First-principles data

compound & symmetry & theory & result \\
\hline
orthorhombic BaIn$_{2}$Te$_{4}$ & Cccm & r²SCAN+rVV10 & field gradient Vzz (Ba) 3.02 ×10²¹ V/m²; field gradient's asymmetry (Ba) 0.77; quadrupole coupling size (Ba) 17.2 MHz; highest NQR line (Ba) 9.41 MHz; field gradient Vzz (In) -2.86 ×10²¹ V/m²; field gradient's asymmetry (In) 0.56 \\
rhombohedral Sc$_{2}$Mg$_{2}$Ag$_{3}$ & R$\bar{3}$m & r²SCAN & field gradient Vzz (Sc) 3.09 ×10²¹ V/m²; field gradient's asymmetry (Sc) 0.00; quadrupole coupling size (Sc) 16.4 MHz; highest NQR line (Sc) 3.52 MHz; field gradient Vzz (Mg) -0.96 ×10²¹ V/m²; field gradient's asymmetry (Mg) 0.00 \\
monoclinic Sr$_{6}$SbP$_{2}$Cl$_{3}$ & C2/m & r²SCAN+rVV10 & field gradient Vzz (Sb) 8.56 ×10²¹ V/m²; field gradient's asymmetry (Sb) 0.44; quadrupole coupling size (Sb) 112 MHz; highest NQR line (Sb) 32.5 MHz; field gradient Vzz (P) 1.93 ×10²¹ V/m²; field gradient's asymmetry (P) 0.23 \\
rhombohedral CaPt$_{4}$Ga$_{2}$Al & R$\bar{3}$m & r²SCAN & field gradient Vzz (Ca) -0.54 ×10²¹ V/m²; field gradient's asymmetry (Ca) 0.00; quadrupole coupling size (Ca) 0.532 MHz; highest NQR line (Ca) 0.114 MHz; field gradient Vzz (Ga) 11.1 ×10²¹ V/m²; field gradient's asymmetry (Ga) 0.00 \\